PdRh2Ru (R-3m), (11-20) surface plane, 9.4 Å thick layer
functional: r²SCAN
mean distance to the closest neighbouring atom: 2.596 Å
height difference between the highest and lowest nuclei in the film: 8.162 Å
shortest nearest-neighbor distance: 2.509 Å

C15H12N2O2 (P2_1)
functional: HSE
calculated VBM–CBM gap: 3.53 eV

MnNa2Cl4 (Pbam)
functional: HSE
electronic dielectric constant: 2.72
optical refractive index: 1.65
refractive index anisotropy (Δn): 0.041
electronic zero-frequency reflectivity R(0): 0.060
electronic polarizability volume: 13.8 Å³ per formula unit

Al3PtRu2 (Cmmm)
functional: HISS+SOC
density of states within about 0.2 eV of the Fermi energy: 0.151 states/eV per atom

GaRu6Mn5 (Cmmm)
functional: r²SCAN
principal EFG component Vzz at the Ga site: -0.21 ×10²¹ V/m²
asymmetry parameter η of the Ga EFG tensor: 0.31
magnitude of CQ(Ga): 0.868 MHz
maximum gallium nuclear quadrupole resonance (NQR) frequency: 0.441 MHz

ReMoTiS6 (P3m1), in the unit cell of TiMoReSe6
functional: PBEsol+SOC
calculated VBM–CBM gap: 0.00 eV

RbO3 (P21/c)
functional: r²SCAN
rigidity modulus: 9.5 GPa
elastic modulus: 24.6 GPa
Poisson ratio: 0.29
density: 3.13 g/cm3
hydrostatic bulk modulus: 18.4 GPa
Ranganathan–Ostoja-Starzewski anisotropy index: 0.43

K3Rb2CsF6 (C2/m)
functional: r²SCAN
mh* along b: 4.4 m_e
hole mass parallel to the c-axis: 6.3 m_e

GaLa4Ge3 (Pmm2)
functional: r²SCAN
stiffness coefficient c44: 36.2 GPa
stiffness coefficient c55: 28.5 GPa
stiffness coefficient c66: 69.0 GPa

ordered Ge0.875Si0.125 (P-4m2), -1.6% equibiaxial strain in (001)
functional: GGA-PBEsol
strain energy Es: 4.831 meV/atom
⟨σ∥⟩ (tension positive): -2.210 GPa

SnPtDy (P-62m)
functional: r²SCAN
stiffness coefficient c11: 205 GPa
stiffness coefficient c12: 77.9 GPa
stiffness coefficient c13: 90.3 GPa
stiffness coefficient c33: 169 GPa
stiffness coefficient c44: 67.4 GPa

Ir4La2GeSb3 (P-4m2)
functional: r²SCAN
partial DOS of Sb 5p states at EF per eV and Sb atom: 0.30